| Formula | Symmetry | Case | Theory | Remark | Result |
|---|---|---|---|---|---|
| hexagonal TaB2 | - | (10-11) face, 8.3 Å thick | HISS | - | density of states within about 0.2 eV of the Fermi level 0.157 states/eV per atom |
| Nb-Co-Cu compound NbCo2Cu | Fm-3m, #225 | in the NbCo2Al lattice | HSE06 | - | density of states within about 0.2 eV of the Fermi level 0.378 states/eV per atom; spin polarisation near the Fermi level -6.19 %; largest spin moment on one atom 1.983 μB |
| Ti-Pt compound TiPt8 | I4/mmm, #139 | +0.5% uniaxial strain parallel to [001] | PBEsol | - | density of states within about 0.2 eV of the Fermi level 0.910 states/eV per atom; energy relative to the unstrained cell 0.200 meV/atom; uniaxial stress, positive in tension 0.939 GPa |
| SrNiCuSi (strontium nickel copper silicide) | P-6m2, #187 | (11-20) face, 10.1 Å thick | HSE06 | - | density of states within about 0.2 eV of the Fermi level 0.449 states/eV per atom |
| Sc2SnO (scandium tin oxide) | R-3m, #166 | - | r²SCAN | - | density of states within about 0.2 eV of the Fermi level 0.457 states/eV per atom; mean Fermi velocity 5.168 10⁵ m/s; Drude plasma energy (mean over directions) 4.981 eV; Drude plasma energy (in the basal plane) 5.798 eV; resistivity times mean free path, ρλ (mean over directions) 12.96 10⁻¹⁶ Ω m²; resistivity times mean free path, ρλ (in the basal plane) 9.628 10⁻¹⁶ Ω m² |
| W2TiC2Si | Cm, #8 | - | BEEF-vdW | - | density of states within about 0.2 eV of the Fermi level 0.323 states/eV per atom |
| AuCuIn2Sb4 (gold copper indium antimonide) | P3m1, #156 | - | PBEsol | doubtful | density of states within about 0.2 eV of the Fermi level 0.446 states/eV per atom |
| LuWF6 | Fm-3m | - | OFR2 | - | density of states within about 0.2 eV of the Fermi level 1.682 states/eV per atom |